Calculated properties

[HSE06] Zr2Co2Ag [C2/m] (remark: doubtful: it relaxed to a cell whose proportions differ from the given one's by over 8%): cell volume V = 176.1 Å³, number of formula units Z = 2, volume per atom = 17.61 Å³
[RPBE] tetragonal hafnium(IV) silicate [I-4m2, tetragonal]: cell volume V = 141.7 Å³, number of atoms in the cell = 12